Simulation summary

## Pd4Cu (I4/mmm)
DFT-r2SCAN results
convex hull distance ΔE_hull: 4 meV per atom
cohesion energy: 4.10 eV atom⁻¹
DOS(EF): 1.29 per eV per atom
γ_band: 15.15 mJ/(mol K²)
ρ_calc: 11.38 g/cm³

## ordered TaTe1.5S0.5 (#2)
r2SCAN+rVV10 results
convex hull distance ΔE_hull: 51 meV per atom
cohesion energy: 5.13 eV atom⁻¹
DOS(EF): 0.36 per eV per atom
γ_band: 2.58 mJ/(mol K²)
ρ_calc: 8.45 g/cm³
formation energy E_f calculated with spin–orbit coupling (SOC): -0.590 eV atom⁻¹

## Ga3Cu2Ti (#65)
DFT-r2SCAN results
convex hull distance ΔE_hull: 66 meV per atom
cohesion energy: 3.74 eV atom⁻¹
DOS(EF): 0.38 per eV per atom
γ_band: 5.34 mJ/(mol K²)
ρ_calc: 7.59 g/cm³

## Sc6C2O (Pnnm)
DFT-r2SCAN results
convex hull distance ΔE_hull: 87 meV per atom
cohesion energy: 5.75 eV atom⁻¹
DOS(EF): 0.53 per eV per atom
γ_band: 11.16 mJ/(mol K²)
ρ_calc: 3.48 g/cm³